First-principles data

Formula	Symmetry	Theory	E_ads(H) from HSE06 [eV]
La3AlBr3(100)	Pm-3m	the study of adsorption in HSE06 (starting from r2SCAN+rVV10's structures)	-0.35
ZrIrSi(210)	Pnma	the study of adsorption in HSE06 (starting from r2SCAN's structures)	-0.809